DFT results

Crystal & System & Method & HSE06 conductivity effective mass of electrons [m0] \\
\hline
CuAu-ordered CuAlSe$_{2}$ & carriers: electrons & a thermal average over PBEsol's bands (fitted to HSE06's, with spin-orbit coupling) & 0.182 \\